Calculations on the trigonal dititanium oxide (0001)/hexagonal cadmium selenide (0001)A interface with r2SCAN+rVV10 (remark: this method failed a lab check: work of separation) yield a work of separation of 2.48 J m-2.
Calculations on AgSeO₂F (P2₁/m) with r2SCAN+D3(BJ) (remark: doubtful: it includes the strain energy of another functional's geometry) yield an E_form of -0.86 eV atom⁻¹.
Calculations on Sr5Ca2Sn3N2 (Cmmm) with r2SCAN yield a density of states at the Fermi energy of 0.15 per eV per atom.
With HSE06 with spin–orbit coupling, we obtain for valence-band holes in AlCd₂AgS₄ (I-42m) a 600 K Seebeck coefficient when doped to 1e+18 carriers per cubic centimeter of 796 uV/K, a 600 K Seebeck coefficient when doped to 1e+19 carriers per cubic centimeter of 598 uV/K, a 600 K Seebeck coefficient when doped to 1e+20 carriers per cubic centimeter of 399 uV/K and a 600 K Seebeck coefficient when doped to 1e+21 carriers per cubic centimeter of 201 uV/K.
Calculations on Bi3NF6 (Pbcm) with r2SCAN yield a high-frequency dielectric constant ε∞ of 3.89, an ionic permittivity of 22.2, an index of refraction (n) of 1.97, a n_max − n_min of 0.141, a below-gap reflectance of 0.107 and an αe of 18.0 Å³ per formula unit.
Calculations on Al₃PAsSb (Cm) with GW (G0W0@HSE06) yield a calculated min. direct gap of 1.749 eV.
With HSE06, we obtain for the (100) CoBaOS surface (Cmcm) (outermost layer CoBaOS, subsurface CoBaOS, from the bulk band edges) a surface electron affinity of 1.78 eV.
With r2SCAN+rVV10, we obtain for Rb4Pm3HoS8 (R-3m) an electron effective mass of 0.63 m₀.
Calculations on CuAgZnIn (F-43m) with HSE06 yield a frequency of the lowest Γ-point optical mode (negative values denote imaginary frequencies) of 93.81 cm^-1.
With r2SCAN, we obtain for Zn₁₁FeSc (C2/m) a Sc 3d orbital occupancy per atom of 2.3, an occupied Sc 3d band center relative to the Fermi level of -1.63 eV, a Fe 3d orbital occupancy per atom of 7.0, an occupied Fe 3d band center relative to the Fermi level of -2.64 eV, a Zn 3d orbital occupancy per atom of 10 and an occupied Zn 3d band center relative to the Fermi level of -7.80 eV.
With r2SCAN, we obtain for Tb₃WO₉B (P6₃) an electron DOS effective mass of 2.8 m₀, a conduction-band effective DOS at 300 K of 1.2e+20 cm^-3, an energy separation to the next conduction band of 0.21 eV, an effective mass (holes) of 3.4 m₀, a m*_DOS,h of 6.4 m₀ and an effective valence band density of states (300 K) of 4.1e+20 cm^-3.
Calculations on GaFeTeO₆ (P-31c) with r2SCAN+U yield a bandgap pressure coefficient αP of 20.4 meV/GPa, a calculated dE_g/d ln V of -3.76 eV, a calculated hydrostatic deformation potential of the lowest direct gap (dE/d ln V) of -3.76 eV, a d ln M/d ln V of 0.00 and a bulk modulus under hydrostatic loading of 184 GPa.